Calculations on Y₃Pd₂Au₃ (P4/mmm) with r2SCAN+rVV10 yield a cell volume (Z = 1) of 162.6 Å³.
With EAM (force field), we obtain for molybdenum a cell volume (2 atoms) of 31.26 Å³ and a volume per atom of 15.63 Å³.
With r2SCAN+rVV10, we obtain for La₅Zn₂O₂ (Ima2) a cell volume (Z = 4) of 935.3 Å³.
With GFN1-xTB (tight binding), we obtain for anti-rutile dititanium nitride a cell volume (6 atoms) of 74.02 Å³.